DFT results

PbO(100) with a TaIr3(111) overlayer by r2SCAN+rVV10 -> minimum distance across the interface d_min 1.89 Å, interfacial dipole 2.42 eV
MgSiN2(100) with a Fe2B(101) overlayer by r2SCAN+rVV10 -> minimum distance across the interface d_min 1.96 Å, interfacial dipole 0.47 eV
TiGe2(111) with an YB12(111) overlayer by r2SCAN+rVV10 -> minimum distance across the interface d_min 2.00 Å
V2O5(001) with a LaCu2(0001) overlayer by r2SCAN+rVV10 -> minimum distance across the interface d_min 2.31 Å, interfacial dipole -4.25 eV
P63/mmc CuAlO2(10-10) on P-4m2 Si3Ge(110) [diamond structure (100)] by r2SCAN+rVV10 -> minimum distance across the interface d_min 1.70 Å, interfacial dipole -0.153 eV
I4/mmm MoSi2(110) on P-3m1 Mg3Sb2(0001) by r2SCAN+rVV10 -> minimum distance across the interface d_min 2.56 Å, interfacial dipole 0.95 eV
NdScO3(001) with a Hf(10-11) overlayer by r2SCAN+rVV10 -> minimum distance across the interface d_min 2.09 Å, interfacial dipole 1.96 eV
Hg2GeSe4(210) with a PtSb(10-10) overlayer by r2SCAN+rVV10 -> minimum distance across the interface d_min 2.52 Å, interfacial dipole -0.59 eV